Simulation summary

SevenNet-l3i5 (machine-learned potential) gives In2Ir2O7 (Fd-3m) a shear modulus (VRH average) of 80.63 GPa, a Young's modulus (Voigt–Reuss–Hill average) of 210.4 GPa, a single-crystal elastic constant C11 of 288.1 GPa, a single-crystal elastic constant C12 of 125.0 GPa, a single-crystal elastic constant C44 of 80.01 GPa and a max. Γ phonon freq. (computed cell) of 709.3 cm-1. r2SCAN gives Ba2AuGa (P21/m) an interband part of Im ε(ω) at a photon energy of 3 eV of 6.2 and an interband part of Im ε(ω) at a photon energy of 5 eV of 5.6. r2SCAN predicts that La2MgZn (P4/mmm) has a computed band-gap energy of 0.0 eV. HSE06 + SOC gives GaN/Al0.375Ga0.625N on GaN(0001) an Ec(Al₀.₃₇₅Ga₀.₆₂₅N) - Ec(GaN) of 0.416 eV, a computed bandgap of GaN of 3.22 eV and a computed bandgap of Al₀.₃₇₅Ga₀.₆₂₅N of 3.88 eV. r²SCAN+rVV10 gives ordered Mg₀.₅Zn₀.₅Te (Pnma) a V/N of 36 A^3/atom. r2SCAN gives Cu₃TaSe₃S (R3m) (remark: signs depend on the cell's orientation) a purely electronic Pockels coefficient r22 of -0.86 pm/V, a purely electronic Pockels coefficient r33 of 0.92 pm/V, a purely electronic Pockels coefficient r51 of -0.31 pm/V and a purely electronic Pockels coefficient r13 of -0.31 pm/V. HSE06 gives Tl₂VI₄Br₂ (C2/m) a computed band-gap energy of 1.1 eV. LDA predicts that MgYAgAu (I4/mmm) has a computed band-gap energy of 0.0 eV. r²SCAN shifted to the HSE06 gap gives TlFe₂S₃ (P2₁/m) a refractive index at 589 nm for light polarized at 34° to a of 2.71, a n(589 nm) at 47° from c of 3.23 and a refractive index nb at 589 nm of 3.28. r2SCAN gives ScPdPtCu (F-43m) a wavelength of the reflectance dip of 400 nm and a reflectance at the dip of 43 %. r2SCAN gives antifluorite Rh₂P a color coordinate L* of 76, a CIE 1976 a* coordinate of 3, a CIELAB b* (+ yellow, − blue) of -6 and a chroma C* of 7. r²SCAN+rVV10 gives Y₄RuTe₃ (Cmmm) an interband part of Im ε(ω) at a photon energy of 0.5 eV of 15, an interband part of Im ε(ω) at a photon energy of 0.75 eV of 7.9, an interband part of Im ε(ω) at a photon energy of 1 eV of 3.8, an interband part of Im ε(ω) at a photon energy of 1.25 eV of 2.0, an interband part of Im ε(ω) at a photon energy of 1.5 eV of 4.1 and an interband part of Im ε(ω) at a photon energy of 2 eV of 8.9.